DFT results

We ran r²SCAN+U on Sr2FeOsO6 in Fm-3m and found that its nearest neighbours (Os–O) is 1.95 Å, its nearest neighbours (Fe–O) is 1.99 Å and its nearest neighbours (Sr–O) is 2.79 Å.
When La3P2S in P-3m1 is calculated with r²SCAN+rVV10, the nearest neighbours (La–P) is 2.94 Å and the nearest neighbours (La–S) is 3.02 Å.